* CaGa<sub>2</sub> intermetallic in P6<sub>3</sub>/mmc: r²SCAN (remark: metallic, and in good metals electrons carry most of the heat) electronic thermal conductivity LσT at 300 K (Wiedemann–Franz) 23 W m⁻¹ K⁻¹, B/G 1.15, longitudinal acoustic velocity 5.03 km/s, v<sub>t</sub> 3.19 km/s, average acoustic velocity 3.51 km/s, Debye temperature θ<sub>D</sub> 379 K, minimum lattice contribution to the thermal conductivity 0.83 W m⁻¹ K⁻¹
* Ba2 F5 O2 V1 in P-1, n-type conduction: r2SCAN with spin–orbit coupling (remark: The electrons are so heavy that they may hop rather than move in bands, which the calculation assumes) Seebeck coefficient at 300 K and a carrier concentration of 1e+18 cm⁻³ -777 μV K⁻¹, Seebeck coefficient at 300 K and a carrier concentration of 1e+19 cm⁻³ -579 μV K⁻¹, Seebeck coefficient at 300 K and a carrier concentration of 1e+20 cm⁻³ -380 μV K⁻¹, Seebeck coefficient at 300 K and a carrier concentration of 1e+21 cm⁻³ -175 μV K⁻¹